{"formula": "ZnCa2N2", "sg": "I4/mmm", "case": "interstitial hydrogen (H_i), growth conditions giving the lowest defect formation energy", "xc": "r2SCAN with HSE06 band edges", "defect formation energy ΔHD,q (q = +1, EF = EV) [eV]": -0.28, "defect formation energy ΔHD,q (q = -1, EF = EV) [eV]": 1.97}